DFT results

rhombohedral Sc$_{2}$SbTe [R$\bar{3}$m, No. 166] by HISS => density of electronic states g(E) within roughly 0.4 eV on either side of the Fermi level 0.399 states/eV per atom
CePdF6 [P-31c] by r2SCAN shifted to the HSE06 gap => n(0) 1.75, electronic part of the relative permittivity (ε$_{el}$) 3.07, real refractive index (589 nm) 1.85, optical birefringence (λ → ∞) 0.091, optical birefringence at 589 nm 0.123, Abbe value 7.7